Calculated properties

According to r2SCAN+rVV10, ordered In2Te3.5Se1.5 (No. 6) has a cell volume V of 456.8 Å³ and a number of atoms in the cell of 14.
At the HSE06 level, Co2Fe (No. 15) (remark: doubtful) shows a cell volume (12 atoms) of 145.7 Å³ and a volume per atom of 12.14 Å³.
According to PBEsol, Ta4CN3 (Cmmm) has a unit cell volume of 170.0 Å³, a number of atoms in the cell of 16 and a volume per atom of 10.62 Å³.
At the LDA level, PbSnS2 (No. 166) shows a unit-cell volume (hexagonal axes) of 285.4 Å³ and a number of atoms in the cell of 12.
At the r2SCAN level, Sr2Pd3P3 (No. 71) shows a volume of the unit cell (Z = 4) of 612.2 Å³.
According to r2SCAN, Ti4NiGaN2 (No. 187) has a cell volume (8 atoms) of 99.07 Å³.
According to HSE03, Ti2TaC (No. 194) has a conventional cell volume of 113.6 Å³, a number of formula units Z of 2 and a volume per atom of 14.20 Å³.
According to r2SCAN+U, CrO2 (chromium dioxide) (No. 12) has a volume of the unit cell of 180.2 Å³ and a number of atoms in the cell of 18.
At the r2SCAN level, AuInGa (No. 166) shows a conventional cell volume (hexagonal axes, 18 atoms) of 384.1 Å³.
At the PBEsol level, BiNbO4 (bismuth niobate) (No. 36) shows a unit-cell volume (Z = 4) of 328.5 Å³.
According to r2SCAN, TiMn3Pt4 (No. 221) has a unit cell volume (32 atoms) of 476.2 Å³ and a volume per atom of 14.88 Å³.
At the r2SCAN level, ZrMnNi2Sb2 (No. 122) shows a unit cell volume of 440.9 Å³ and a number of formula units Z of 4.
At the r2SCAN level, Mg3Hf2ZrN6 (C2/m) shows a conventional cell volume (Z = 2) of 271.2 Å³.
At the PET-OMat-S (machine-learned potential) level, In2Ga3As4Sb (Cm) shows a volume of the conventional unit cell (20 atoms) of 545.3 Å³.
At the r2SCAN level, Ba3Mg2In (No. 65) shows a volume of the conventional unit cell of 487.8 Å³ and a number of atoms in the cell of 12.
At the PBE level, Pt5In12 (Cmmm) shows a unit cell volume of 788.8 Å³ and a number of formula units Z of 2.
At the r2SCAN+rVV10 level, CsBiP2S6 (No. 4) shows a unit-cell volume (20 atoms) of 526.2 Å³ and a volume per atom of 26.31 Å³.
At the r2SCAN level, Lu3Al (No. 221) shows a unit-cell volume of 99.24 Å³, a number of formula units Z of 1 and a volume per atom of 24.81 Å³.
According to r2SCAN, Sc4ZrN4 (No. 87) has a unit cell volume (18 atoms) of 232.8 Å³.
At the r2SCAN+U level, CoF4 (cobalt tetrafluoride) (No. 14) shows a unit-cell volume (Z = 2) of 122.7 Å³.
At the r2SCAN level, L21 Fe2VGa shows a volume of the unit cell of 194.6 Å³ and a number of formula units Z of 4.
At the PET-OMat-S (machine-learned potential) level, SrNi2Ge2 (No. 139) shows a cell volume of 180.8 Å³ and a number of atoms in the cell of 10.
At the r2SCAN level, BaB2S4 (No. 97) shows a unit cell volume (14 atoms) of 302.1 Å³.
At the PBEsol level, Ag3Sb (No. 221) shows a unit cell volume (Z = 1) of 74.14 Å³.